Computed values

When NaNiHP2O7 [P-1, no. 2] is calculated with r2SCAN+U, the 3d-projected electron count per Ni site in the occupied bands is 8.2, the occupied Ni 3d band centre relative to the VBM is -2.01 eV, the 1s-projected electron count per H site in the occupied bands is 0.4, the occupied H 1s band centre relative to the VBM is -7.87 eV, the 3p-projected electron count per P site in the occupied bands is 1.1 and the occupied P 3p band centre relative to the VBM is -5.52 eV.